According to HSE06, zirconium germanate (Pmn2₁) (cell parameters taken from TiGeO₄) has a computed smallest direct gap of 4.520 eV.
At the r²SCAN level, Au₃CuF₉ (C222₁) shows a sizes of spin moments (with spin-orbit coupling, Cu) of 0.76 μB and a net spin moment (with spin-orbit coupling) of 0.99 μB per formula unit.
At the rVV10 level, Ca3Hf2ZrO9 (Cmmm) shows a computed smallest direct gap of 3.827 eV.
According to r²SCAN+rVV10, UHSeS (R3m) has an effective density of valence states at 300 K of 3.1e+20 per cm³, a distance to the next valence band of its spin of 0.74 eV and a distance to the valence top of the other spin of 0.79 eV.